beryllium silver tin sulfide (BeAg₂SnS₄) (space group I4̄, No. 82)
functional: r2SCAN meta-GGA
unit cell volume (16 atoms): 339.1 Å³

copper telluride (CuTe) (space group P6₃/mmc, No. 194)
functional: revPBE
conventional cell volume (12 atoms): 319.7 Å³

Zr₂CoAu₂ intermetallic (space group I4/mmm, No. 139)
functional: DFT-LDA
cell volume V (Z = 2): 169.5 Å³

ZrBi₂ intermetallic (space group Pnnm, No. 58)
functional: r²SCAN+rVV10
unit cell volume (24 atoms): 644.4 Å³

SnAg₂MgSSe₃ (space group Cm, No. 8)
functional: r²SCAN+SOC
unit-cell volume: 423.2 Å³
number of formula units Z: 2
volume per atom: 26.45 Å³

Ta11NbSe48I4 (space group P2)
functional: r2SCAN meta-GGA
conventional cell volume: 1814 Å³
number of formula units Z: 1

bismuth cobalt manganese oxide (BiCoMn₂O₆) (space group P2₁/c, No. 14)
functional: r²SCAN+U+rVV10
unit-cell volume: 436.8 Å³
number of formula units Z: 4

magnesium ruthenium arsenide (MgRuAs) (space group P4/nmm, No. 129)
functional: r2SCAN meta-GGA
cell volume: 101.9 Å³
number of formula units Z: 2
volume per atom: 16.99 Å³